Computed values

Compound	Space group	Method	Result
Y2FePuO8	Cmmm	r²SCAN+U	net spin moment 0.00 μ_B/atom
triclinic SrBaB2Se5	P1, #1	r²SCAN	lowest zone-center optical phonon frequency (negative if imaginary) 43.79 cm^-1; average electronic part of the relative permittivity 4.378; directionally averaged long-wavelength refractive index 2.092
ZnB12C2	Imma	HSE	calculated bandgap energy 1.77 eV
Pb(111) on N-ended Ta2N(−12−11) (ε-Fe2N structure)	-	r²SCAN+rVV10	work of separation 1.52 J/m²; W_ad (capped at 2γ_metal) 0.93 J/m²; Young contact angle θ_Y 0 deg; metal–substrate distance 1.81 Å